When holes in GaHgSbTe [R3m, no. 160] is calculated with r²SCAN+SOC (remark: The undoped crystal's own electrons and holes change the coefficient by 10 μV/K or more up to 10¹⁸ per cm³ at 300 K, up to 10¹⁹ at 600 K and up to 10²⁰ at 900 K, and the second set's often at heavier doping and lower temperature too. Those values, of which some even have their sign reversed, hang on the gap, and on giving electrons and holes the same relaxation time. r2SCAN can close a real gap. HSE06 gives these bands a gap of 0.01 eV), the max. power factor/τ (T = 300 K) is 3.3 ×10¹⁰ W/(m K² s), the max. power factor/τ (T = 600 K) is 12 ×10¹⁰ W/(m K² s) and the max. power factor/τ (T = 900 K) is 23 ×10¹⁰ W/(m K² s).
We ran r2SCAN meta-GGA on ZnPdPr [P-62m, no. 189] and found that its highest lattice vibrational frequency is 162 cm^-1, its arithmetic mean of the phonon frequencies is 102 cm^-1, its TD derived from the average phonon frequency is 196 K, its width of the largest phonon bandgap is 12 cm^-1, its zero-point energy (ZPE) is 19.0 meV/atom and its cV(298 K) is 0.234 J/g·K.
We ran HSE06+SOC on electrons in Al2AsP [I-42d] and found that its max. power factor/τ (T = 300 K) is 8.1 ×10¹⁰ W/(m K² s), its max. power factor/τ (T = 600 K) is 22 ×10¹⁰ W/(m K² s) and its max. power factor/τ (T = 900 K) is 40 ×10¹⁰ W/(m K² s).
When InNb5 [Cmmm, no. 65] is calculated with r2SCAN meta-GGA, the N(EF) is 0.78 per eV per atom.
We ran r2SCAN meta-GGA on wurtzite-stannite CdCu2SiS4 and found that its r2SCAN electronic dielectric constant is 6.72.
When TiTa2Si3C6 [P3m1, no. 156] is calculated with PBEsol+DMFT, the largest paramagnetic-state d-shell local moment at long times is 0.058 Bohr magnetons, the maximum equal-time d-shell moment is 1.465 Bohr magnetons and the quasiparticle mass renormalization is 1.022.
We ran OFR2 on β-AuTi3 [Pm-3n, no. 223] and found that its E_form is -0.38 eV per atom.
We ran GW (G0W0@PBE) on NbTaO5 [Pm, no. 6] (P = 10 GPa) and found that its calculated band-gap energy is 3.88 eV.
We ran r²SCAN+rVV10 on InTi4Se8 [R-3m] and found that its first-neighbor distance r(Ti–Se) is 2.56 Å and its first-neighbor distance r(In–Se) is 2.87 Å.
When the (011) face of CuNi2P2O8 [P21/c, no. 14] (terminated by Ni over half a plane of O and O) is calculated with r²SCAN+U, the on-site magnetic moment μ of the outermost Ni atoms is 1.61 Bohr magnetons and the on-site magnetic moment μ of the outermost Cu atoms is 0.69 Bohr magnetons.
When SnGa2Sc6 [Immm, no. 71] is calculated with r2SCAN meta-GGA, the magnitude of the Sc spin magnetic moment with spin-orbit coupling is 0.16 Bohr magnetons and the net spin moment μS from a spin-orbit calculation is 1.69 μB per formula unit.
We ran r²SCAN+rVV10 with HSE06 band edges on antisite Se on the S sublattice (Se_S) in As2Se2S [C2/m, no. 12] (in the growth environment that most promotes this defect) and found that its E_form (EF at midgap) is -0.05 eV.